When monoclinic cesium tetraiodocadmate [P2₁/m] is calculated with r2SCAN+rVV10 and r2SCAN, the phonon frequency ω of the mode with the highest Raman intensity is 122 1/cm, the percent of the area under the Raman spectrum due to the strongest band is 37, the Raman scattering efficiency of the most intense mode is 290 ×10⁻⁹ per cm per sr, the total Raman scattering efficiency is 780 ×10⁻⁹ per cm per sr and the directionally averaged high-frequency permittivity is 3.27.
We ran r²SCAN on WRu₃ [Pmm2] and found that its tungsten 5d density of states at the Fermi energy per eV per tungsten atom is 0.58 and its ruthenium 4d density of states at the Fermi energy per eV per ruthenium atom is 0.83.
We ran r²SCAN on InGaAl₄P₆ [P3m1] and found that its formation energy is -0.62 eV/atom.
We ran r2SCAN+rVV10 on Bi2TeS2 [R3m] (remark: the crystal is unstable) and found that its exothermicity of the O₂ uptake reaction is 4.16 eV per molecule.
We ran r²SCAN on Tl3BO3 [P63/m] and found that its energy above hull (E_hull) is 0.0 meV per atom, its crystal binding energy relative to isolated atoms is 4.45 eV/atom, its volumetric mass density is 7.94 g cm⁻³ and its SOC-corrected formation energy is -1.396 eV/atom.
We ran r2SCAN+rVV10 on C₁₂H₁₄Cl₂N₂O₂ [C2/c] and found that its modulus of the nitrogen nuclear quadrupole coupling e²Qq/h is 3.27 MHz, its highest ν_NQR(N) is 2.80 MHz, its V_zz at the Cl nucleus is 36.3 ×10²¹ V/m², its Cl-site field-gradient asymmetry parameter is 0.02, its modulus of the chlorine nuclear quadrupole coupling e²Qq/h is 71.7 MHz and its highest ν_NQR(Cl) is 35.9 MHz.
We ran r²SCAN on V₃Pd₅ [Cmmm] and found that its V 3d orbital occupancy per atom is 3.7, its normalized first moment of the occupied V 3d projected density of states about E_F is -1.76 eV, its Pd 4d orbital occupancy per atom is 9.3 and its normalized first moment of the occupied Pd 4d projected density of states about E_F is -3.47 eV.
When Si_Hf–La_Hf in polar orthorhombic hafnium oxide [Pca2₁] is calculated with HSE06 (remark: the host may rearrange around La_Hf–Si_Hf(+2); shallow levels aren't counted), the highest stable charge state q_max is 2 e.
We ran r²SCAN on Ba₆Ag₅Ga [Immm] and found that its ε_2^inter(3 eV) is 8.1 and its ε_2^inter(5 eV) is 4.4.
We ran r2SCAN+rVV10 shifted to the HSE06 gap on CsYGeI₆ [P312] and found that its long-wavelength refractive index is 2.06, its high-frequency relative permittivity is 4.24, its refractive index at a wavelength of 589 nm is 2.18, its long-wavelength refractive-index anisotropy is 0.057, its birefringence at 589 nm is 0.088 and its Abbe coefficient is 11.
When BiP₃O₄F₄ [P1] is calculated with r2SCAN+D3(BJ), the lowest ω_opt(Γ) (< 0 if imaginary) is 52.49 1/cm.
We ran r²SCAN on ZrRh₂Zn [Fm3̄m] and found that its ε_2^inter(0.5 eV) is 50, its ε_2^inter(0.75 eV) is 54, its ε_2^inter(1 eV) is 51, its ε_2^inter(1.25 eV) is 41, its ε_2^inter(1.5 eV) is 31 and its ε_2^inter(2 eV) is 12.
When Dy₂Pd₂Pb [P4/mbm] is calculated with r²SCAN, the DOS at the Fermi level (SOC included) is 0.52 per eV per atom.
When BaMgTiF₇ [P2₁/c] is calculated with r2SCAN+U, the density of states effective mass for electrons is 17 mₑ, the effective density of states in the conduction band at 300 K is 1.8e+21 per cm³, the ΔE to next CB (same spin) is 0.00 eV, the energy distance to the bottom of the conduction band of opposite spin is 0.65 eV, the hole DOS mass m_dh is 18 mₑ and the valence band effective density of states N_v at 300 K is 1.9e+21 per cm³.
We ran r2SCAN and r2SCAN+rVV10 on PaOBr3 [C2/m] and found that its high-frequency relative permittivity is 4.13, its ε_ion is 4.72, its index of refraction is 2.03, its birefringence magnitude is 0.163, its below-gap reflectance is 0.116 and its electronic polarizability α_e is 17.5 Å³ per formula unit.
We ran r²SCAN on Tm₄Os₇Ge₆ [Im3̄m] and found that its thulium 5d density of states at the Fermi energy per eV per thulium atom is 0.34, its osmium 5d density of states at the Fermi energy per eV per osmium atom is 1.50, its germanium 4s density of states at the Fermi energy per eV per germanium atom is 0.018 and its germanium 4p density of states at the Fermi energy per eV per germanium atom is 0.34.
When an Oᵢ center in n = 2 Ruddlesden–Popper Sr₃Ti₂O₇ is calculated with r2SCAN with HSE06 band edges, the unpaired electron number in the q = +1 state is 1, the unpaired electron number in the q = 0 state is 0.00 and the unpaired electron number in the q = -2 state is 0.00.
We ran HSE06 on PoGa₂S₄ [I4/m] and found that its calculated energy band gap is 2.52 eV.
When Y3AuAl3Sn2 [P-62m] is calculated with r²SCAN, the shear modulus of elasticity is 37.3 GPa, the Young's modulus E is 96.6 GPa, the transverse contraction ratio is 0.30, the volumetric mass density is 6.43 g cm⁻³, the incompressibility K is 78.4 GPa and the universal anisotropic index is 0.94.
We ran PBEsol+DMFT at 600 K with a fixed double counting on HfNbFe4Sn2 [P4/mmm] (double counting: fixed, bands: pbesol, kelvin: 600) and found that its magnetic-ion PDOS normalized to the total DOS at the poorer DMFT gap edge (0 when the gap is absent or determined by a wide band) is 0.00 %.
When Nd₃BeCrS₇ [P6₃] (at 300 K) is calculated with r²SCAN, the median speed of heat-carrying phonons along the highest-κ direction is 2.1 km s⁻¹ and the median τ of heat-carrying phonons along the κ_max direction is 16 ps.
When B₅N₂P₂As [I4̄m2] (-3% uniaxial strain along [001]) is calculated with r²SCAN (remark: without LO-TO splitting), the maximum zone-center phonon frequency (no LO-TO splitting) is 954 1/cm.
We ran r²SCAN on Ta3VIr4 [P2/m] and found that its ε_2^inter(0.5 eV) is 64, its ε_2^inter(0.75 eV) is 42, its ε_2^inter(1 eV) is 32, its ε_2^inter(1.25 eV) is 16, its ε_2^inter(1.5 eV) is 14 and its ε_2^inter(2 eV) is 21.
When CsPbMgCl₆ [P312] is calculated with r2SCAN+rVV10 shifted to the HSE06 gap, the n_o(589 nm) is 2.32 and the refractive index at 589 nm for light polarized along c is 1.96.